First-principles data

| compound | space group | theory | result |
|---|---|---|---|
| Ba2HoRuO6 | Fm-3m | r2SCAN | volume of the conventional unit cell (40 atoms) 578.4 Å³ |
| La4Cu6ZnCdSn8 | I-42m | r2SCAN | volume of the conventional unit cell 889.4 Å³; number of formula units Z 2; volume per atom 22.23 Å³ |
| AgInTe2 | I-42d | revTPSS | unit-cell volume (Z = 4) 540.0 Å³ |
| Hf4Se3S | C2 | PBEsol | cell volume V (16 atoms) 292.5 Å³; volume per atom 18.28 Å³ |
| LaGeNbSe5 | P1 | r²SCAN+rVV10 | cell volume (Z = 8) 1647 Å³ |
| PdNiSi2 | Pmn21 | PET-OMAD-S (machine-learned potential) | cell volume (Z = 2) 106.2 Å³ |
| CuGa2AsS2 | I-4m2 | HSE06 | volume of the unit cell 243.3 Å³; number of atoms in the cell 12; volume per atom 20.28 Å³ |
| A15 niobium-three-tin | Pm-3n | r²SCAN+rVV10 | unit cell volume 148.0 Å³; number of atoms in the cell 8 |
| elemental sodium | Fm-3m | PBEsol | conventional cell volume (4 atoms) 145.3 Å³ |
| InAl5N6 | Cm | PET-MAD-S 1.6 (machine-learned potential) | cell volume (24 atoms) 268.7 Å³ |
| Pd3Au2CuSn6 | P-3m1 | PBE | unit cell volume 256.6 Å³; number of atoms in the cell 12 |
| NpRh3H | Pm-3m | r2SCAN | unit cell volume 67.40 Å³; number of atoms in the cell 5; volume per atom 13.48 Å³ |
| Ca5CdSn3 | P63/mcm | r2SCAN | unit cell volume (18 atoms) 527.8 Å³ |
| Ba2V3O9 | P2_1 | r²SCAN+U | volume of the conventional unit cell 418.0 Å³; number of atoms in the cell 28 |
| LuSc5IrO12 | P1 | HSE06 | unit cell volume (Z = 1) 219.3 Å³ |
| W4Se5STe2 | Cm | r²SCAN+rVV10 | volume of the conventional unit cell (24 atoms) 521.2 Å³ |